First-principles data

| Crystal | Symmetry | Method | Result |
|---|---|---|---|
| ordered YTe<sub>0.75</sub>Se<sub>0.25</sub> | Cmmm | r2SCAN+rVV10 | unscreened intraband plasma energy 3.19 eV; lowest of the three principal unscreened plasma energies 2.49 eV; lowest bulk plasmon energy 15.99 eV; negative of the ratio of the real to the imaginary part of the permittivity at 633 nm 0.41; solar absorptance α<sub>s</sub> (opaque) 49 %; visible light transmittance of a 10 nm film 62 % |
| Rh<sub>2</sub>CuAl<sub>3</sub> | Cmmm | DFT-r2SCAN | unscreened intraband plasma energy 5.60 eV; lowest of the three principal unscreened plasma energies 4.76 eV; lowest bulk plasmon energy 19.51 eV; negative of the ratio of the real to the imaginary part of the permittivity at 633 nm 0.40; solar absorptance α<sub>s</sub> (opaque) 39 %; visible light transmittance of a 10 nm film 43 % |
| LuNiAl<sub>4</sub> | Cmcm | DFT-r2SCAN | unscreened intraband plasma energy 4.50 eV; lowest of the three principal unscreened plasma energies 2.84 eV; lowest bulk plasmon energy 16.31 eV; solar absorptance α<sub>s</sub> (opaque) 38 %; visible light transmittance of a 10 nm film 16 %; width of the energy range where the principal components of Re ε differ in sign 0.00 eV |
| ZrB (zirconium monoboride) | Pnma | DFT-r2SCAN | unscreened intraband plasma energy 4.41 eV; lowest of the three principal unscreened plasma energies 3.41 eV; lowest bulk plasmon energy 19.21 eV; solar absorptance α<sub>s</sub> (opaque) 51 %; visible light transmittance of a 10 nm film 31 %; width of the energy range where the principal components of Re ε differ in sign 0.00 eV |